{"compound": "NaAgTe", "space_group": "F-43m", "method": "r2SCAN", "remark": "doubtful", "cell volume V (Z = 4) [Å³]": 325.3}
{"compound": "BeCdGe2As4", "space_group": "I-42m, No. 121", "method": "r2SCAN+rVV10", "cell volume V [Å³]": 353.1, "number of formula units Z": 2, "volume per atom [Å³]": 22.07}
{"compound": "silver mercury fluoride (AgHgF8)", "space_group": "P-1, No. 2", "method": "PBE", "cell volume V (Z = 2) [Å³]": 357.4, "volume per atom [Å³]": 17.87}
{"compound": "CsMgScF6", "space_group": "Imma", "method": "r2SCAN", "cell volume V (Z = 4) [Å³]": 588.6}
{"compound": "intermetallic AcPd", "space_group": "Cmcm, No. 63", "method": "r2SCAN", "cell volume V (Z = 4) [Å³]": 226.6, "volume per atom [Å³]": 28.33}
{"compound": "γ-TiAl", "space_group": "P4/mmm", "method": "PBEsol", "cell volume V [Å³]": 31.53, "number of atoms in the cell": 2}
{"compound": "Ni4(NO2)(NO3)7", "space_group": "P1", "method": "r2SCAN+U+rVV10", "cell volume V (Z = 1) [Å³]": 362.6}
{"compound": "zinc gallium titanium nitride (ZnGa2TiN4)", "space_group": "I-42m, No. 121", "method": "r2SCAN+rVV10", "cell volume V [Å³]": 185.4, "number of atoms in the cell": 16, "volume per atom [Å³]": 11.59}
{"compound": "intermetallic Y4ZnAl", "space_group": "P4/mmm, No. 123", "method": "PET-OMat-S (machine-learned potential)", "cell volume V [Å³]": 160.0, "number of atoms in the cell": 6}
{"compound": "scandium silver hafnium sulfide (ScAgHfS4)", "space_group": "Imma, No. 74", "method": "PET-OMAD-S (machine-learned potential)", "cell volume V [Å³]": 590.9, "number of formula units Z": 4}
{"compound": "L10 VPt", "method": "LDA", "cell volume V (2 atoms) [Å³]": 27.08}
{"compound": "K3Mn5Al2Ge2O18", "space_group": "C2/m, No. 12", "method": "r2SCAN+rVV10", "cell volume V (Z = 4) [Å³]": 1374}
{"compound": "intermetallic Sc3Cu2Zn7", "space_group": "R-3m, No. 166", "method": "r2SCAN", "cell volume V (hexagonal axes) [Å³]": 562.7, "number of atoms in the cell": 36, "volume per atom [Å³]": 15.63}
{"compound": "intermetallic Ca2Zn2Sn3", "space_group": "Cmcm, No. 63", "method": "r2SCAN", "cell volume V [Å³]": 696.6, "number of atoms in the cell": 28, "volume per atom [Å³]": 24.88}
{"compound": "Sn4SSe2Te", "space_group": "P4/mmm, No. 123", "method": "r2SCAN", "cell volume V [Å³]": 223.4, "number of formula units Z": 1, "volume per atom [Å³]": 27.93}
{"compound": "intermetallic MgPdZn4", "space_group": "F-43m, No. 216", "method": "r2SCAN", "cell volume V (24 atoms) [Å³]": 347.8, "volume per atom [Å³]": 14.49}